Computed values

Q: What does r2SCAN give for TbAsSe (space group Pnma)?
A: The mean on site force constant (Tb) is 124 N/m, the mean on site force constant (As) is 99 N/m and the mean on site force constant (Se) is 116 N/m.